Computed values

Crystal	Space group	Theory	Result
CaCu₂P₂	I4/mmm	DFT (r2SCAN)	electric field gradient Vzz at Ca -0.12 ×10²¹ V/m²; EFG asymmetry (Ca) 0.00; modulus of the calcium nuclear quadrupole coupling e²Qq/h 0.123 MHz; highest ν_NQR(Ca) 0.026 MHz; electric field gradient Vzz at Cu -0.50 ×10²¹ V/m²; EFG asymmetry (Cu) 0.00
Sr₂Ti₂As₂OF₂	I4/mmm	DFT (r2SCAN)	electric field gradient Vzz at O -0.83 ×10²¹ V/m²; EFG asymmetry (O) 0.10; modulus of the oxygen nuclear quadrupole coupling e²Qq/h 0.514 MHz; highest ν_NQR(O) 0.154 MHz; electric field gradient Vzz at F 0.99 ×10²¹ V/m²; EFG asymmetry (F) 0.00
C₁₂H₁₂Na₂O₁₄Rb₂	P-1	r2SCAN+rVV10	electric field gradient Vzz at Rb -2.54 ×10²¹ V/m²; EFG asymmetry (Rb) 0.51; modulus of the rubidium nuclear quadrupole coupling e²Qq/h 8.20 MHz; highest ν_NQR(Rb) 4.27 MHz; electric field gradient Vzz at Na -0.90 ×10²¹ V/m²; EFG asymmetry (Na) 0.36
Rb₃TlPu₃Se₈	R-3m	r2SCAN+rVV10	electric field gradient Vzz at Rb -4.56 ×10²¹ V/m²; EFG asymmetry (Rb) 0.52; modulus of the rubidium nuclear quadrupole coupling e²Qq/h 14.7 MHz; highest ν_NQR(Rb) 7.68 MHz; electric field gradient Vzz at Tl 0.36 ×10²¹ V/m²; EFG asymmetry (Tl) 0.00
MgZr4(PO4)6	Pc	DFT (r2SCAN)	electric field gradient Vzz at Mg -2.56 ×10²¹ V/m²; EFG asymmetry (Mg) 0.12; modulus of the magnesium nuclear quadrupole coupling e²Qq/h 12.3 MHz; highest ν_NQR(Mg) 3.68 MHz
Ag₂AuAl	C2/m	DFT (r2SCAN)	electric field gradient Vzz at Ag 2.70 ×10²¹ V/m²; EFG asymmetry (Ag) 0.72; electric field gradient Vzz at Al -0.57 ×10²¹ V/m²; EFG asymmetry (Al) 0.10; modulus of the aluminum nuclear quadrupole coupling e²Qq/h 2.02 MHz; highest ν_NQR(Al) 0.604 MHz
FrHg₅Cl₁₁	C2/m	r2SCAN+rVV10	electric field gradient Vzz at Fr -17.1 ×10²¹ V/m²; EFG asymmetry (Fr) 0.68
Y₂Ir₅InSi₂	P4/mbm	DFT (r2SCAN)	electric field gradient Vzz at Y -2.92 ×10²¹ V/m²; EFG asymmetry (Y) 0.80; electric field gradient Vzz at In 4.00 ×10²¹ V/m²; EFG asymmetry (In) 0.00; modulus of the indium nuclear quadrupole coupling e²Qq/h 74.6 MHz; highest ν_NQR(In) 12.4 MHz
Rb₂SiTe₃	C2/m	r2SCAN+rVV10	electric field gradient Vzz at Si -2.54 ×10²¹ V/m²; EFG asymmetry (Si) 0.68
TiCoC	P-62m	DFT (r2SCAN)	electric field gradient Vzz at Ti 0.45 ×10²¹ V/m²; EFG asymmetry (Ti) 0.48; modulus of the titanium nuclear quadrupole coupling e²Qq/h 2.68 MHz; highest ν_NQR(Ti) 0.560 MHz; electric field gradient Vzz at Co 0.56 ×10²¹ V/m²; EFG asymmetry (Co) 0.66
C10H10CdCl2N2S2	Fdd2	r2SCAN+rVV10	electric field gradient Vzz at N -2.80 ×10²¹ V/m²; EFG asymmetry (N) 0.95; modulus of the nitrogen nuclear quadrupole coupling e²Qq/h 1.39 MHz; highest ν_NQR(N) 1.37 MHz; electric field gradient Vzz at Cd -5.65 ×10²¹ V/m²; EFG asymmetry (Cd) 0.66
Ti₄NiGa₃	Pmm2	DFT (r2SCAN)	electric field gradient Vzz at Ni 3.16 ×10²¹ V/m²; EFG asymmetry (Ni) 0.13; modulus of the nickel nuclear quadrupole coupling e²Qq/h 12.4 MHz; highest ν_NQR(Ni) 6.21 MHz
CrNiAl₁₂	Amm2	DFT (r2SCAN)	electric field gradient Vzz at Cr -1.62 ×10²¹ V/m²; EFG asymmetry (Cr) 0.06; modulus of the chromium nuclear quadrupole coupling e²Qq/h 5.89 MHz; highest ν_NQR(Cr) 2.94 MHz; electric field gradient Vzz at Ni -1.42 ×10²¹ V/m²; EFG asymmetry (Ni) 0.26
La₂ScCrSe₆	P2₁/c	DFT (r2SCAN)	electric field gradient Vzz at La -7.12 ×10²¹ V/m²; EFG asymmetry (La) 0.13; modulus of the lanthanum nuclear quadrupole coupling e²Qq/h 35.5 MHz; highest ν_NQR(La) 7.59 MHz; electric field gradient Vzz at Sc 1.40 ×10²¹ V/m²; EFG asymmetry (Sc) 0.53
C4H18Cl6Hg3N2O2S2	P-1	r2SCAN+rVV10	electric field gradient Vzz at N 2.21 ×10²¹ V/m²; EFG asymmetry (N) 0.35; modulus of the nitrogen nuclear quadrupole coupling e²Qq/h 1.09 MHz; highest ν_NQR(N) 0.915 MHz; electric field gradient Vzz at O -13.6 ×10²¹ V/m²; EFG asymmetry (O) 0.80
La₂Ir₄ZnP₃	P-4m2	DFT (r2SCAN)	electric field gradient Vzz at La 3.40 ×10²¹ V/m²; EFG asymmetry (La) 0.07; modulus of the lanthanum nuclear quadrupole coupling e²Qq/h 16.9 MHz; highest ν_NQR(La) 3.63 MHz; electric field gradient Vzz at Zn -0.18 ×10²¹ V/m²; EFG asymmetry (Zn) 0.00
Na₂C₃O₂	C2/c	DFT (r2SCAN)	electric field gradient Vzz at Na -0.74 ×10²¹ V/m²; EFG asymmetry (Na) 0.44; modulus of the sodium nuclear quadrupole coupling e²Qq/h 1.86 MHz; highest ν_NQR(Na) 0.960 MHz; electric field gradient Vzz at O -13.1 ×10²¹ V/m²; EFG asymmetry (O) 0.58
MgIn₂Ga₆	P6/mmm	DFT (r2SCAN)	electric field gradient Vzz at Mg -0.56 ×10²¹ V/m²; EFG asymmetry (Mg) 0.00; modulus of the magnesium nuclear quadrupole coupling e²Qq/h 2.69 MHz; highest ν_NQR(Mg) 0.808 MHz; electric field gradient Vzz at In -2.07 ×10²¹ V/m²; EFG asymmetry (In) 0.00
YMgNi	P-62m	DFT (r2SCAN)	electric field gradient Vzz at Y 1.62 ×10²¹ V/m²; EFG asymmetry (Y) 0.20; electric field gradient Vzz at Mg 0.49 ×10²¹ V/m²; EFG asymmetry (Mg) 0.81; modulus of the magnesium nuclear quadrupole coupling e²Qq/h 2.35 MHz; highest ν_NQR(Mg) 0.641 MHz
Y12Co6Ge	Im-3	DFT (r2SCAN)	electric field gradient Vzz at Ge 0.00 ×10²¹ V/m²
La₃MgFe₈	R3m	DFT (r2SCAN)	electric field gradient Vzz at Mg -0.03 ×10²¹ V/m²
Rb2Cd2(SO4)3	P213	DFT (r2SCAN)	electric field gradient Vzz at S -0.42 ×10²¹ V/m²; EFG asymmetry (S) 0.69; modulus of the sulfur nuclear quadrupole coupling e²Qq/h 0.713 MHz; highest ν_NQR(S) 0.384 MHz
CaCuScTe₃	Pnma	r2SCAN+rVV10	electric field gradient Vzz at Ca 1.38 ×10²¹ V/m²; EFG asymmetry (Ca) 0.78; modulus of the calcium nuclear quadrupole coupling e²Qq/h 1.36 MHz; highest ν_NQR(Ca) 0.273 MHz; electric field gradient Vzz at Cu 0.72 ×10²¹ V/m²; EFG asymmetry (Cu) 0.51
MnNiIrGa	I-4m2	DFT (r2SCAN)	electric field gradient Vzz at Mn -1.72 ×10²¹ V/m²; EFG asymmetry (Mn) 0.00; modulus of the manganese nuclear quadrupole coupling e²Qq/h 13.7 MHz; highest ν_NQR(Mn) 4.12 MHz; electric field gradient Vzz at Ni 1.07 ×10²¹ V/m²; EFG asymmetry (Ni) 0.00
RbBe₂VF₈	R-3	r2SCAN+U	electric field gradient Vzz at Rb 6.50 ×10²¹ V/m²; EFG asymmetry (Rb) 0.00; modulus of the rubidium nuclear quadrupole coupling e²Qq/h 21.0 MHz; highest ν_NQR(Rb) 10.5 MHz; electric field gradient Vzz at Be -0.41 ×10²¹ V/m²; EFG asymmetry (Be) 0.00
Ti₃Ru₄Al	R-3m	DFT (r2SCAN)	electric field gradient Vzz at Al -0.05 ×10²¹ V/m²; EFG asymmetry (Al) 0.00; modulus of the aluminum nuclear quadrupole coupling e²Qq/h 0.172 MHz; highest ν_NQR(Al) 0.052 MHz
Sc₃CSF	P2₁/m	DFT (r2SCAN)	electric field gradient Vzz at F -2.35 ×10²¹ V/m²; EFG asymmetry (F) 0.11
Ba₅Sb₂O₂	P4/mmm	r2SCAN+rVV10	electric field gradient Vzz at O -0.89 ×10²¹ V/m²; EFG asymmetry (O) 0.00; modulus of the oxygen nuclear quadrupole coupling e²Qq/h 0.549 MHz; highest ν_NQR(O) 0.165 MHz
Fr₂TlCuBr₆	Fm-3m	r2SCAN+rVV10	electric field gradient Vzz at Fr 0.00 ×10²¹ V/m²; electric field gradient Vzz at Tl 0.00 ×10²¹ V/m²; electric field gradient Vzz at Cu 0.00 ×10²¹ V/m²; electric field gradient Vzz at Br 37.7 ×10²¹ V/m²; EFG asymmetry (Br) 0.00; modulus of the bromine nuclear quadrupole coupling e²Qq/h 281 MHz
Mg₃AlSn₂	Cmmm	DFT (r2SCAN)	electric field gradient Vzz at Al -0.80 ×10²¹ V/m²; EFG asymmetry (Al) 0.31; modulus of the aluminum nuclear quadrupole coupling e²Qq/h 2.82 MHz; highest ν_NQR(Al) 0.831 MHz; electric field gradient Vzz at Sn -10.5 ×10²¹ V/m²; EFG asymmetry (Sn) 0.40
CuSeO4	C2/c	r2SCAN+U	electric field gradient Vzz at Cu -11.9 ×10²¹ V/m²; EFG asymmetry (Cu) 0.07; modulus of the copper nuclear quadrupole coupling e²Qq/h 63.5 MHz; highest ν_NQR(Cu) 31.8 MHz; electric field gradient Vzz at Se 0.64 ×10²¹ V/m²; EFG asymmetry (Se) 0.98
Zn₂V₃O₈	P6₃mc	r2SCAN+U	electric field gradient Vzz at V 7.20 ×10²¹ V/m²; EFG asymmetry (V) 0.92; modulus of the vanadium nuclear quadrupole coupling e²Qq/h 9.06 MHz; highest ν_NQR(V) 1.77 MHz